DFT results

## tetragonal Ca₃BN₃ (#123)
r2SCAN results
ρ: 2.82 g/cm^3
crystal binding energy relative to isolated atoms: 5.10 eV/atom

## orthorhombic BaPdBi (#62)
r2SCAN results
E_form: -0.81 eV/atom

## orthorhombic ScCoAl (#63)
PBE results
E_form: -0.49 eV/atom

## monoclinic PNH₃Cl₃ (#11)
r2SCAN+D4 results
V/N: 15.8 Å^3/atom

## B2 MgAg (#221)
PBE+D3(BJ) results
remark: without LO-TO splitting
highest Γ-point phonon frequency: 219 cm-1

## TaNbP2 (Imm2), (100) surface, 8.3 Å film
PBE results
workfunction: 4.13 eV

## Li4Zn3BeN4 (P-43m)
HSE06 results
computed min. direct gap: 2.84 eV
ρ: 4.52 g/cm^3
energy relative to competing phases: 72 meV per atom

## trigonal MoTa₂C₃ (#164)
PET-OMat-S (machine-learned potential) results
lowest zone-center optical phonon frequency (negative if imaginary): 84.10 cm-1

## orthorhombic Li₂SnPoO₆ (#34)
r2SCAN+rVV10 results
V/N: 11.5 Å^3/atom

## GaGe2Br7 (C2/m)
r2SCAN+D4 results
E_form: -0.71 eV/atom

## hexagonal phosphorus(V) iodide (#194)
HSE06+D3 results
magnetic moment: 0.00 μB per atom

## Cs2CaSnCl6 (Fm-3m)
HSE06 results
computed min. direct gap: 4.46 eV

## rhombohedral Zr₂CN (#166)
r2SCAN+rVV10 results
V/N: 12.5 Å^3/atom

## tetragonal NaYAgIn (110) (#99), 7.7 Å film
r2SCAN results
computed band gap: 0.00 eV

## delafossite silver indium oxide (#166), +3% biaxial strain in the (0001) plane
r2SCAN results
computed band gap: 0.71 eV
experiment: unstrained AgInO2 (R-3m): band gap 2.0 eV

## Ru3Cu (P-6m2)
PBEsol results
density of electronic states g(E) within roughly 0.2 eV on either side of the Fermi level: 0.725 states/eV per atom
Fermi velocity averaged over the Fermi surface: 5.095 10⁵ m/s
Voigt–Reuss–Hill shear modulus: 136.2 GPa
Hill Young's modulus EH: 351.1 GPa
elastic tensor component C11: 519.9 GPa
elastic tensor component C12: 179.1 GPa

## rock-salt tantalum monocarbide
PBEsol results
remark: without LO-TO splitting
highest Γ-point phonon frequency: 563 cm-1

## tetragonal LiTl₄GaO₄ (#82)
HSE06 results
computed band gap: 2.21 eV

## tetragonal Na₂CaOF₂ (#123), +0.5% biaxial strain in the (001) plane
PBE results
computed band gap: 2.17 eV

## Zn4TeO3 (P-43m)
PET-OMAD-S (machine-learned potential) results
V/N: 14.9 Å^3/atom

## ScI2Cl (C2/m)
HSE06 results
computed band gap: 3.07 eV

## cubic Pb₂FeWO₆ (#225)
r2SCAN results
ρ: 9.83 g/cm^3
energy relative to competing phases: 70 meV per atom
crystal binding energy relative to isolated atoms: 5.26 eV/atom
total density of states (TDOS) at EF: 0.20 per eV per atom

## C15 LaRh₂ (#227)
PBEsol results
E_form: -0.67 eV/atom

## tetragonal MgCdSe₂ (#115)
LDA results
B0: 54 GPa

## rhombohedral Tl₂PbW₂O₈ (#166)
HSE06 results
computed min. direct gap: 4.57 eV

## Mo2GeSi (Fm-3m), on the lattice of Ru2GeSi
LDA results
computed band gap: 0.00 eV

## orthorhombic CuNi₃Sn₂S₈ (#44)
PBEsol+DMFT at 600 K with a fixed double counting results
relative DMFT spectral weight of the magnetic ions at the poorer gap edge (taken as 0 for no gap or a gap set by a wide band): 0.0 %

## orthorhombic GeNF (#45)
r2SCAN+rVV10 results
V/N: 13.9 Å^3/atom

## monoclinic NbSe₂Cl₂ (#12)
HSE06 results
computed min. direct gap: 1.37 eV

## tetragonal SrIr₄B₄ (#86)
PBE results
E_form: -0.46 eV/atom

## triclinic SnGeP₂Se₆ (#1)
r2SCAN+rVV10 results
E_form: -0.23 eV/atom

## ThCr2Si2-type BaRu2As2 (I4/mmm)
r2SCAN results
ρ: 7.57 g/cm^3
energy relative to competing phases: -157 meV per atom
crystal binding energy relative to isolated atoms: 4.89 eV/atom
total density of states (TDOS) at EF: 0.34 per eV per atom